At the HSE06 level, Al₆Mn (Cmcm, no. 63) shows a cell volume of 418.8 Å³ and a number of formula units Z of 4.
At the LAK level, Rb2Ga2As2O (C2/m) shows a volume of the unit cell (Z = 2) of 353.5 Å³ and a volume per atom of 25.25 Å³.
At the r2SCAN+rVV10 level, Zr3PdAu5Al3 (Imm2) shows a unit cell volume of 423.5 Å³ and a number of atoms in the cell of 24.
At the r2SCAN level, Cl₆CsInKLu (R3, no. 146) shows a cell volume (hexagonal axes) of 1003 Å³ and a number of formula units Z of 3.
According to PBEsol, Ag₂Si₂Tb (I4/mmm, no. 139) has a volume of the conventional unit cell of 179.2 Å³ and a number of atoms in the cell of 10.
At the PET-OMAD-S (machine-learned potential) level, AsGa₇P₆ (R3m, no. 160) shows a cell volume (hexagonal axes, 42 atoms) of 859.4 Å³.
According to LDA, AgCs₄I₃ (Cmmm, no. 65) has a unit cell volume (16 atoms) of 825.1 Å³.
At the r2SCAN level, Al₈La₃Nd₄O₂₄Th (R32, no. 155) shows a volume of the conventional unit cell (hexagonal axes, Z = 3) of 1288 Å³.
At the r2SCAN+rVV10 level, BeCsLuSe₃ (Cmcm, no. 63) shows a unit cell volume (24 atoms) of 661.9 Å³ and a volume per atom of 27.58 Å³.
At the revTPSS level, AlIn₂N₃ (I-4m2, no. 119) shows a volume of the conventional unit cell (12 atoms) of 166.3 Å³ and a volume per atom of 13.86 Å³.
According to r2SCAN, YPd2Al3 (P6/mmm) has a unit cell volume (Z = 1) of 104.7 Å³.
According to PBEsol, Hg₂MgTe₄Zn (I-4, no. 82) has a unit-cell volume (16 atoms) of 519.7 Å³.
According to AM05, YScGa2N4 (P4mm) has a volume of the conventional unit cell of 91.02 Å³ and a number of atoms in the cell of 8.
At the r2SCAN+rVV10 level, NSbThZn (P4/nmm, no. 129) shows a unit cell volume of 166.6 Å³ and a number of formula units Z of 2.
According to r2SCAN+U, K2FeIO6 (R-3m) has a unit-cell volume (hexagonal axes, Z = 6) of 801.6 Å³.
According to vdW-DF-C09, BrI₂ (C2, no. 5) has a unit cell volume (12 atoms) of 438.0 Å³ and a volume per atom of 36.50 Å³.